DFT results

Calculations on the (001) face of Pt5Au3Zn4 (No. 10) with RPBE (remark: relaxed again to a volume 10% larger than its try's) yield an adsorption energy of atomic hydrogen at the GGA-RPBE level of -0.22 eV, an adsorption energy of atomic sulfur at the GGA-RPBE level of -0.28 eV and a difference in energy of adsorption (H minus S) at the GGA-RPBE level of 0.06 eV.
Calculations on the (010) face of GdIr (No. 63) with RPBE yield an adsorption energy of atomic hydrogen at the GGA-RPBE level of -0.90 eV, a RPBE adsorption energy of OH of -1.15 eV and a relative adsorption energy Ead(H) − Ead(OH) at the RPBE level of 0.25 eV.
With RPBE, we obtain for La2Au3Sn5 (No. 36) an adsorption energy of atomic hydrogen at the GGA-RPBE level of -0.15 eV, a RPBE adsorption energy of CO of -0.71 eV and a relative adsorption energy Ead(H) − Ead(CO) at the RPBE level of 0.57 eV.
With RPBE, we obtain for the (111) surface of Eu2RuH6 (Fm-3m) an adsorption energy of atomic hydrogen at the GGA-RPBE level of 1.12 eV.